When monoclinic Fe₆Ga₅ (space group C2/m) is calculated with r2SCAN+DMFT at 600 K with a fixed double counting, the resistivity change with the assumed scattering rate scaled by 0.1 is 2 %, the paramagnetic-state power factor at 600 K from dynamical mean-field theory is 0.1 μW/(cm K²) and the DMFT-calculated κel at 600 K is 8.4 W/mK.